[r2SCAN+U] Cr2ZnO4 in Fd-3m, No. 227, temperature: 300, grain: 50 (remark: without scattering by spins): lattice thermal conductivity in its best direction at 300 K by the Boltzmann equation in r2SCAN+U = 46.10 W/(m K), mean lattice thermal conductivity with one isotope of each element at 300 K by the Boltzmann equation in r2SCAN+U = 47.80 W/(m K), lattice thermal conductivity along a at 300 K by the Boltzmann equation in r2SCAN+U = 46.10 W/(m K), lattice thermal conductivity along b at 300 K by the Boltzmann equation in r2SCAN+U = 46.10 W/(m K), lattice thermal conductivity along c at 300 K by the Boltzmann equation in r2SCAN+U = 46.10 W/(m K)
[r2SCAN+U] Ba3WO6 in C2/c, temperature: 300: lattice thermal conductivity in its best direction at 300 K by the Boltzmann equation in r2SCAN+U = 0.85 W/(m K), mean lattice thermal conductivity with one isotope of each element at 300 K by the Boltzmann equation in r2SCAN+U = 0.77 W/(m K), share of the heat-carrying phonons' scattering that is by four-phonon collisions at 300 K by the Boltzmann equation in r2SCAN+U = 16.6 %, free path beyond which half of the heat is carried at 300 K by the Boltzmann equation in r2SCAN+U = 1.9 nm, lattice thermal conductivity along a at 300 K by the Boltzmann equation in r2SCAN+U = 0.85 W/(m K), lattice thermal conductivity along b at 300 K by the Boltzmann equation in r2SCAN+U = 0.74 W/(m K)
[r2SCAN+U] yavapaiite-type BaGe(PO4)2 in C2/m, temperature: 300: lattice thermal conductivity in its best direction at 300 K by the Boltzmann equation in r2SCAN+U = 5.22 W/(m K), mean lattice thermal conductivity with one isotope of each element at 300 K by the Boltzmann equation in r2SCAN+U = 3.55 W/(m K), share of the heat-carrying phonons' scattering that is by four-phonon collisions at 300 K by the Boltzmann equation in r2SCAN+U = 15.0 %, free path beyond which half of the heat is carried at 300 K by the Boltzmann equation in r2SCAN+U = 7.4 nm, lattice thermal conductivity along a at 300 K by the Boltzmann equation in r2SCAN+U = 3.00 W/(m K), lattice thermal conductivity along b at 300 K by the Boltzmann equation in r2SCAN+U = 5.22 W/(m K)
[r2SCAN+U] NiMg3O4 in R-3m, No. 166, temperature: 300 (remark: without scattering by spins): lattice thermal conductivity in its best direction at 300 K by the Boltzmann equation in r2SCAN+U = 27.46 W/(m K), mean lattice thermal conductivity with one isotope of each element at 300 K by the Boltzmann equation in r2SCAN+U = 25.64 W/(m K), lattice thermal conductivity along a at 300 K by the Boltzmann equation in r2SCAN+U = 27.46 W/(m K), lattice thermal conductivity along b at 300 K by the Boltzmann equation in r2SCAN+U = 27.46 W/(m K), lattice thermal conductivity along c at 300 K by the Boltzmann equation in r2SCAN+U = 16.72 W/(m K)